Calculated properties

r²SCAN predicts that Ga2Ru2LaC [P4/mmm, #123] has an average net Bader charge per La atom of 1.48 e, an average net Bader charge per Ru atom of -0.14 e, an average net Bader charge per Ga atom of -0.10 e and an average net Bader charge per C atom of -1.01 e.
r²SCAN predicts that ZnAgF3 [R-3, #148] has an average net Bader charge per Ag atom of 0.79 e, an average net Bader charge per Zn atom of 1.51 e and an average net Bader charge per F atom of -0.76 e.
r²SCAN gives Mo2VSi6 [C222, #21] an average net Bader charge per V atom of 0.90 e, an average net Bader charge per Mo atom of 0.19 e and an average net Bader charge per Si atom of -0.21 e.
r²SCAN gives Ag2RuLa3 [P2/m, #10] an average net Bader charge per La atom of 1.24 e, an average net Bader charge per Ru atom of -1.62 e and an average net Bader charge per Ag atom of -1.05 e.
r²SCAN predicts that Bi4Rh6Mg [P-6m2, #187] has an average net Bader charge per Mg atom of 1.54 e, an average net Bader charge per Rh atom of -0.44 e and an average net Bader charge per Bi atom of 0.28 e.
r2SCAN+rVV10 gives SrSb3 [C2/m, #12] an average net Bader charge per Sr atom of 1.41 e and an average net Bader charge per Sb atom of -0.47 e.
r²SCAN predicts that Fe2PrSi2 [I4/mmm, #139] has an average net Bader charge per Pr atom of 1.49 e, an average net Bader charge per Fe atom of 0.08 e and an average net Bader charge per Si atom of -0.83 e.
r²SCAN gives LiTlMoO4 [Cm] an average net Bader charge per Li atom of 0.90 e, an average net Bader charge per Tl atom of 0.82 e, an average net Bader charge per Mo atom of 2.71 e and an average net Bader charge per O atom of -1.11 e.
r2SCAN+U gives Mo2O13P3 [P-1, #2] an average net Bader charge per Mo atom of 2.83 e, an average net Bader charge per P atom of 3.89 e and an average net Bader charge per O atom of -1.33 e.
r2SCAN+rVV10 predicts that Ca2ZnSbAs [P21/m] has an average net Bader charge per Ca atom of 1.44 e, an average net Bader charge per Zn atom of 0.14 e, an average net Bader charge per Sb atom of -1.35 e and an average net Bader charge per As atom of -1.67 e.
r2SCAN+U predicts that Mn2TlRb2F7 [I4/mmm, #139] has an average net Bader charge per Rb atom of 0.90 e, an average net Bader charge per Tl atom of 0.88 e, an average net Bader charge per Mn atom of 1.64 e and an average net Bader charge per F atom of -0.85 e.
r²SCAN predicts that AlGaPdNi [F-43m, #216] has an average net Bader charge per Ni atom of -0.73 e, an average net Bader charge per Pd atom of -1.47 e, an average net Bader charge per Ga atom of 0.37 e and an average net Bader charge per Al atom of 1.83 e.
r2SCAN+U predicts that cubic double perovskite MoNiSr2O6 has an average net Bader charge per Sr atom of 1.65 e, an average net Bader charge per Ni atom of 1.38 e, an average net Bader charge per Mo atom of 2.89 e and an average net Bader charge per O atom of -1.26 e.
r2SCAN+rVV10 predicts that C16H22Cl6F2N2Sn [P-1] has an average net Bader charge per N atom of -1.08 e, an average net Bader charge per H atom of 0.15 e, an average net Bader charge per Sn atom of 2.14 e, an average net Bader charge per C atom of 0.11 e, an average net Bader charge per Cl atom of -0.63 e and an average net Bader charge per F atom of -0.69 e.
r²SCAN predicts that Nb2Sc [I4/mmm, #139] has an average net Bader charge per Sc atom of 1.31 e and an average net Bader charge per Nb atom of -0.65 e.
r2SCAN+rVV10 predicts that HgBaSbH [P3m1, #156] has an average net Bader charge per Ba atom of 1.38 e, an average net Bader charge per Hg atom of -0.27 e, an average net Bader charge per Sb atom of -0.65 e and an average net Bader charge per H atom of -0.46 e.